First-principles data

Crystal; Symmetry; Theory; Result
YCuAs2; P4/nmm; optB86b-vdW; "volume of the unit cell 148.2 Å³; number of formula units Z 2; volume per atom 18.53 Å³"
CuPt-type GaInAs2; -; PET-MAD-S 1.6 (machine-learned potential); "volume of the unit cell (hexagonal axes) 307.9 Å³; number of formula units Z 3"
Ta2CSe2; R-3m; r²SCAN+D3(BJ); volume of the unit cell (hexagonal axes, Z = 3) 259.4 Å³
SrN2; I4/mmm, tetragonal; r²SCAN; "volume of the unit cell 92.58 Å³; number of formula units Z 2"